Simulation summary

VAsO4 [P21/c] by r²SCAN -> energy of formation -1.81 eV/atom
Mn<sub>4</sub>CrO<sub>8</sub> [C2/m], neutral chromium on the manganese site (site 1 of 3), 26 atoms/cell by r²SCAN (remark: not the ground state; doubtful) -> spin polarisation near the Fermi level 4.19 %
C14 Laves phase TmRu<sub>2</sub> by r²SCAN -> hydrostatic bulk modulus 187 GPa
tantalum digermanide (TaGe<sub>2</sub>) [P6<sub>4</sub>22], keeping the TaSi<sub>2</sub> lattice by HSE06 -> calculated band gap 0.00 eV; vs observed: unstrained TaGe2 (C40, P6222): band gap = 0 eV (a metal, no gap)
rock-salt germanium monoselenide, (1 1 0) slab by PBEsol (remark: perhaps lowered by a distortion) -> surface energy 0.35 J/m2
RbTl<sub>2</sub>U<sub>3</sub>S<sub>8</sub> [R3m] by r2SCAN+rVV10 -> energy of formation -1.39 eV/atom
MgZnGeO<sub>4</sub> [Imma] by HSE06 -> volume 10.3 Å³/atom
Sr2Rh4Sn3As [P-4m2] by r²SCAN -> bulk modulus 102 GPa
MoSi<sub>2</sub>C<sub>3</sub> [P6<sub>3</sub>mc] by PBEsol -> lowest optical phonon at the zone centre (negative if imaginary) 74.49 cm⁻¹
Hf<sub>2</sub>Zr<sub>3</sub>Cu [P4/mmm] by PBEsol -> energy of formation -0.05 eV/atom
RuNi<sub>3</sub>Cu<sub>2</sub> [P3m1] by PBEsol -> lowest optical phonon at the zone centre (negative if imaginary) 67.07 cm⁻¹
CaAgIn [P-62m] by r²SCAN -> resistivity times mean free path along worst axis 18.6 ×10⁻¹⁶ Ω m²
Na<sub>3</sub>Y<sub>2</sub>PuS<sub>6</sub> [C2/m] by r²SCAN -> energy above hull 1 meV/atom, cohesive energy 4.78 eV/atom, density 4.10 g/cm³, formation energy with spin-orbit coupling -2.069 eV/atom
SrPbMo2O8 [I-4m2] by r2SCAN shifted to the HSE06 gap -> refractive index at 589 nm (across c) 2.00, refractive index at 589 nm (along c) 2.14
zinc metagermanate (ZnGeO<sub>3</sub>) [P-1] by BEEF-vdW -> calculated smallest direct gap 2.142 eV
Ga<sub>16</sub>Ge<sub>8</sub>OS<sub>7</sub> [I-4] by r2SCANh -> calculated band gap 1.11 eV